Calculations on LaPd<sub>3</sub> (110)/Ba<sub>4</sub>Ta<sub>2</sub>O<sub>9</sub> (10-10), fit 2 with r2SCAN+rVV10 yield a closest atomic contact across the interface of 2.43 Å and an interface dipole Δ of 1.53 eV.

Calculations on Cmcm Zr3AlN(010) on C2/c Nb2O5(001) with r2SCAN+rVV10 yield a closest atomic contact across the interface of 2.01 Å and an interface dipole Δ of -1.47 eV.

Calculations on α-W (110)/cubic CdSe (110) with r2SCAN+rVV10 yield a closest atomic contact across the interface of 2.62 Å and an interface dipole Δ of 0.78 eV.

With r2SCAN+rVV10, we obtain for PrPt<sub>2</sub> (111)/BaMg<sub>2</sub>Sb<sub>2</sub> (10-11), fit 2 a closest atomic contact across the interface of 2.61 Å and an interface dipole Δ of 0.641 eV.

Calculations on ZnGa<sub>2</sub>O<sub>4</sub> (100)/Ba<sub>2</sub>In<sub>2</sub>O<sub>5</sub> (100) with r2SCAN+rVV10 yield a closest atomic contact across the interface of 1.97 Å.

With r2SCAN+rVV10, we obtain for Gd<sub>2</sub>BiO<sub>2</sub> (001)/Sr<sub>2</sub>TiO<sub>4</sub> (001) a closest atomic contact across the interface of 2.25 Å and an interface dipole Δ of 2.88 eV.

With r2SCAN+rVV10, we obtain for NiTe<sub>2</sub> (0001)/MgSb<sub>2</sub>O<sub>6</sub> (001) a closest atomic contact across the interface of 2.07 Å and an interface dipole Δ of -1.30 eV.

With r2SCAN+rVV10, we obtain for P-6m2 TaN(10-11) on C2/c ZrMo2O8(001) a closest atomic contact across the interface of 1.91 Å and an interface dipole Δ of -0.759 eV.

Calculations on fcc Co (111)/SrZnO<sub>2</sub> (001) with r2SCAN+rVV10 yield a closest atomic contact across the interface of 1.97 Å and an interface dipole Δ of 1.72 eV.

With r2SCAN+rVV10, we obtain for Pm-3m ThTe(100) on I-4 ZnGa2Se4(100) a closest atomic contact across the interface of 2.93 Å and an interface dipole Δ of -1.14 eV.

With r2SCAN+rVV10, we obtain for P42/mnm SnO2(100) on P-43m Cu3NbSe4(110) a closest atomic contact across the interface of 1.91 Å.

With r2SCAN+rVV10, we obtain for trigonal SiO<sub>2</sub> (10-10)/MgF<sub>2</sub> (110) a closest atomic contact across the interface of 1.61 Å.

With r2SCAN+rVV10, we obtain for I4/mcm Ir3Si(001) on Fd-3m Y2Ti2O7(100) a closest atomic contact across the interface of 1.67 Å and an interface dipole Δ of 0.638 eV.

With r2SCAN+rVV10, we obtain for P63/mmc MnSb(10-10) on R-3m NaN3(11-20) a closest atomic contact across the interface of 2.13 Å and an interface dipole Δ of 2.42 eV.

Calculations on Na (100)/Ba<sub>2</sub>PbO<sub>4</sub> (001) with r2SCAN+rVV10 yield a closest atomic contact across the interface of 2.20 Å and an interface dipole Δ of 0.365 eV.

With r2SCAN+rVV10, we obtain for Fm-3m YH2(111) on I41md NbP(001), fit 3 a closest atomic contact across the interface of 1.93 Å.